Task: estimate the DFT-PBE result for wurtz-stannite CdLi2GeS4.
Answer: total magnetic moment 0.00 μB per formula unit

Task: estimate the DFT (r2SCAN) result for xenotime-type gadolinium orthoarsenate.
Answer: total magnetic moment per formula unit 0.00 μB

Q: What does r²SCAN+rVV10 give for SnBr2 (stannous bromide) in Pbcn?
A: The total magnetic moment is 0.00 μB per formula unit.

Q: What does DFT (r2SCAN) give for Fe3Zn in Pm-3m?
A: The magnetic moment is 7.80 μB per formula unit.

Task: estimate the DFT (r2SCAN) result for Hf3CeO8 in P1.
Answer: M_tot per f.u. 0.00 Bohr magnetons

Q: What does DFT-PBE give for MoLa2O6 in C2/c?
A: The total magnetic moment per formula unit is 0.00 μB.

Task: estimate the DFT (r2SCAN) result for Fe2MgY6 in Immm.
Answer: magnetic moment per formula unit 2.10 μB

Task: estimate the HISS result for Ba2CrO3F in P4/nmm (remark: other calculations of this phase find no net moment).
Answer: magnetic moment 3.00 μB/formula unit

Task: estimate the DFT (r2SCAN) result for InFeMo2O8 in P1 (remark: another spin order may be lower).
Answer: magnetic moment 4.04 μB per formula unit

Task: estimate the DFT (r2SCAN) result for Li5Ca2Zr3N7 in R3m.
Answer: total spin moment per formula unit 0.00 μB

Task: estimate the TPSS result for CsCl-type cobalt monosilicide in Pm-3m.
Answer: net magnetic moment 0.67 μB per formula unit

Task: estimate the BLYP result for Al3Co2 in I4/mmm (remark: other calculations of this phase find no net moment).
Answer: net moment 1.00 μB/formula unit

Q: What does DFT (r2SCAN) give for W3TaC4 in P6_3/mmc?
A: The total magnetic moment per formula unit is 0.00 μB.

Q: What does DFT (r2SCAN) give for Ga5Ge2Bi in P2_1/c?
A: The total magnetic moment is 0.00 μB per formula unit.

Task: estimate the DFT (r2SCAN) result for Sn5Co2La4 in Amm2.
Answer: total spin moment 0.00 μB/formula unit

Task: estimate the hybrid DFT (HSE06) result for Lu4C3 in I-43d.
Answer: net magnetic moment 0.00 μB per formula unit

Task: estimate the DFT (r2SCAN) result for cubic trisodium antimonide.
Answer: total spin moment 0.00 μB per formula unit

Q: What does r²SCAN+rVV10 give for CuY4Te3 in Cmmm?
A: The magnetic moment is 0.42 μB per formula unit.

Task: estimate the hybrid DFT (HSE06) result for BaCoSiO6 in P312 (remark: not the ground state).
Answer: magnetic moment 3.00 μB/formula unit

Task: estimate the PBE+U result for Cr4CdO9 in P4/n (remark: another spin order may be lower).
Answer: magnetic moment per formula unit 7.99 μB

Task: estimate the DFT (r2SCAN) result for Zr3GeO8 in Fmm2.
Answer: net magnetic moment 0.00 μB/formula unit

Q: What does r²SCAN+rVV10 give for HfBa2Se4 in Cmce?
A: The net magnetic moment is 0.00 μB/formula unit.

Q: What does DFT (r2SCAN) give for Ra3Hg in P63/mmc?
A: The magnetic moment per formula unit is 0.00 μB.

Q: What does hybrid DFT (HSE06) give for IrMn3 in Pm-3m (remark: doubtful)?
A: The total magnetic moment per formula unit is 11.16 μB.